Computed values

Task: estimate the r2SCAN result for cubic Cr3Mo3C [Fd-3m, #227].
Answer: log-log slope of magnetic moment versus volume 7.86 and bulk modulus B 222 GPa

Q: What does r2SCAN give for YRhGa [Pnma]?
A: The average net Bader charge per Y atom is 1.65 e, the average net Bader charge per Rh atom is -1.51 e and the average net Bader charge per Ga atom is -0.14 e.

Q: What does r2SCAN give for orthorhombic SnCuPtNi [Pmmm, #47]?
A: The bulk resistivity times mean free path along the axis where the product is largest is 15.8 ×10⁻¹⁶ Ω m².

Q: What does r2SCAN+D4 give for orthorhombic AuNaRbAs [Ama2, #40]?
A: The frequency of the lowest Γ-point optical mode (negative values denote imaginary frequencies) is 43.55 cm⁻¹, the ⟨ε∞⟩ is 7.442 and the long-wavelength index of refraction (isotropic average) is 2.728.

Task: estimate the HSE06 result for monoclinic U2PaRb3S6 [C2/m, #12].
Answer: calculated VBM–CBM gap 0.00 eV

Task: estimate the WC result for orthorhombic Sn2PbCaO6 [Pmm2, #25] (remark: doubtful: it includes the strain energy of another functional's geometry).
Answer: ΔHf -1.82 eV atom⁻¹

Q: What does r2SCAN+rVV10 shifted to the HSE06 gap give for elpasolite YbNaCs2Cl6?
A: The absorption threshold for vertical transitions at α = 10 μm⁻¹ is 4.22 eV, the α_dir(589 nm) is 0.00 per μm and the ideal PCE at 0.5 μm absorber thickness (direct transitions only) is 0.5 %.

Q: What does TM give for V_Ga (q = 0) (site 2 of 2) in trigonal GaBP2 [P3m1, #156] (32-atom cell, from the pure elements) (remark: doubtful: it includes the strain energy of another functional's geometry)?
A: The defect formation enthalpy ΔHf is 1.70 eV.